| Compound | Space group | Method | Result |
|---|---|---|---|
| Y2GeTe4 | P1, #1 | r2SCAN+rVV10 | volume of the conventional unit cell 2274 Å³; number of formula units Z 10 |
| AlB2-type MnB2 | - | optB88-vdW | volume of the conventional unit cell (Z = 1) 23.19 Å³; volume per atom 7.730 Å³ |
| C5H4CaN2O5 | P21/c, #14 | r2SCAN+rVV10 | volume of the conventional unit cell (68 atoms) 646.7 Å³ |
| ZrNiCuZn | F-43m, #216 | LDA | volume of the conventional unit cell (Z = 4) 216.4 Å³; volume per atom 13.53 Å³ |
| HfSiC2 | Pmc21, #26 | r²SCAN | volume of the conventional unit cell (Z = 2) 101.3 Å³; volume per atom 12.67 Å³ |
| ScZrNb3C3N2 | R3m | r²SCAN | volume of the conventional unit cell (hexagonal axes) 343.5 Å³; number of formula units Z 3 |
| ZrRuCo4 | F-43m, #216 | GGA-PBEsol | volume of the conventional unit cell (Z = 4) 298.6 Å³ |
| Ta4NbW | Amm2, #38 | GGA-PBEsol | volume of the conventional unit cell (Z = 2) 206.9 Å³; volume per atom 17.24 Å³ |
| Li2ZnSiSe4 | I-4, #82 | r2SCAN50 | volume of the conventional unit cell (16 atoms) 357.4 Å³ |
| MgSnP2 | I-42d, #122 | r2SCAN+rVV10 | volume of the conventional unit cell 396.8 Å³; number of formula units Z 4 |
| ScZnAlO4 | R3m, #160 | r²SCAN | volume of the conventional unit cell (hexagonal axes, Z = 3) 227.5 Å³ |
| NiCu5 | P4/mmm, #123 | EAM (force field) | volume of the conventional unit cell 70.41 Å³; number of formula units Z 1 |
| Zn2LaS3 | P-3m1, #164 | HSE | volume of the conventional unit cell (Z = 1) 116.1 Å³ |
| Ba2GdInTe5 | Cmc21, #36 | HSE06+D3 | volume of the conventional unit cell (Z = 4) 1236 Å³ |
| TiPd5 | Cmmm, #65 | r²SCAN | volume of the conventional unit cell 178.1 Å³; number of formula units Z 2 |
| VW3 | Fm-3m, #225 | PET-OMat-S (machine-learned potential) | volume of the conventional unit cell (Z = 4) 247.5 Å³ |
| Lu2MoO5 | P2/m | r²SCAN | volume of the conventional unit cell (32 atoms) 403.5 Å³ |
| Ti3IrCuIn3 | P-6 | r2SCAN+SOC | volume of the conventional unit cell 140.4 Å³; number of atoms in the cell 8 |
| LaNiAs | P63/mmc, #194 | r²SCAN | volume of the conventional unit cell 123.2 Å³; number of formula units Z 2; volume per atom 20.54 Å³ |
| WMoCAl | P3m1 | GGA-PBEsol | volume of the conventional unit cell 51.66 Å³; number of atoms in the cell 4; volume per atom 12.92 Å³ |
| RbNdTe2 | R-3m, #166 | MACE-MPA-0 (machine-learned potential) | volume of the conventional unit cell (hexagonal axes, 12 atoms) 486.0 Å³ |
| Pb3HfSn2O9 | Cmmm, #65 | GGA-PBE | volume of the conventional unit cell (30 atoms) 427.9 Å³ |
| Ti9C6Sb2Cl4 | C2/m, #12 | r²SCAN | volume of the conventional unit cell (Z = 2) 608.2 Å³ |
| YCoC2 | Cc, #9 | r²SCAN | volume of the conventional unit cell (Z = 4) 191.5 Å³ |